First-principles data

At the r²SCAN + SOC level, Fe3NiAs4 [Pm] shows a m_orb(Ni) for M ∥ b of -0.008 Bohr magnetons. According to r²SCAN, Co3C2 [P-3m1] has a formation energy of 0.31 eV/atom.